First-principles data

triclinic ZnIn2SSe3 (P1, No. 1) was studied in WC, where its CBM effective mass equals 0.12 m0.

Within r2SCAN meta-GGA, CdPbO3 (R-3) is found to have a lowest zone-centre optic mode frequency (negative when imaginary) of 90.16 cm-1.

tetragonal V5W2Al (I4/mmm, No. 139) was studied in r2SCAN meta-GGA, where its V 3d partial density of states at the Fermi level per eV per V atom equals 0.78, its W 5d partial density of states at the Fermi level per eV per W atom equals 0.38 and its Al 3p partial density of states at the Fermi level per eV per Al atom equals 0.054.

orthorhombic V6Mo3TiCr2 (Immm, No. 71) was studied in DFT-LDA (remark: doubtful: it includes the strain energy of another functional's geometry), where its ΔH_mix relative to V2MoCr (Fm-3m) and V2MoTi (Fm-3m) equals 7.531 meV atom⁻¹.

monoclinic Na2Bi(AsO4)(CO3) (P2_1/m, No. 11) was studied in r2SCAN + spin-orbit coupling, where its valence-band spin splitting equals 0.00 meV, its linear-in-k valence-band spin-splitting parameter equals 0.00 eV Å, its spin-splitting energy ΔE (CB) equals 0.00 meV and its linear spin-splitting coefficient of the conduction band equals 0.00 eV Å.

Within DFT (PBEsol), Ga4AlAsBi4 (R3m) is found to have an E_form of 0.03 eV per atom.

tetragonal WNi2Au (P4/mmm, No. 123) was studied in HSE12+SOC, where its calculated band gap equals 0.00 eV.

Within r2SCAN meta-GGA, orthorhombic NbTa2W3 (Cmm2, No. 35) is found to have a D_calc of 16.52 g/cm³, a mean distance to the closest neighbouring atom of 2.754 Å, a unit-cell edge length a of 3.213 Å, a b-axis length of 4.574 Å, a unit cell dimension c of 13.76 Å and a mean distance d_avg of the 14 nearest atoms from the Nb site of 3.011 Å.